Computed values

Formula & Space group & Theory & Elastic constant C$_{44}$ [GPa] & Elastic constant C$_{55}$ [GPa] & Elastic constant C$_{66}$ [GPa] & Elastic constant C$_{15}$ [GPa] & Elastic constant C$_{25}$ [GPa] & Elastic constant C$_{35}$ [GPa] \\
\hline
C$_{4}$Ca$_{3}$Co & C2/m, #12 & r²SCAN & 38.3 & 58.3 & 22.8 & -42.6 & 18.4 & 14.2 \\